1. PbO$_2$ (I4/m): SevenNet-l3i5+D3(BJ) (machine-learned potential) cell volume 428.6 Å³, number of atoms in the cell 24
2. HgBiAs (C2/m): r²SCAN+rVV10 cell volume 317.2 Å³, number of atoms in the cell 12, volume per atom 26.43 Å³